At the r2SCAN level, Cs2Pu3O8(TeO3)2 in P-1 shows a conduction-band effective mass at 6° from the a axis of 12 m0 and a m_e* at 19° from [111] of 50 m0.

At the HSE06 level, SnKCsSe₂S in #12 shows a computed E_g (direct) of 2.95 eV, a computed band gap including spin-orbit coupling of 2.80 eV and a computed SOC-corrected minimum direct gap of 2.95 eV.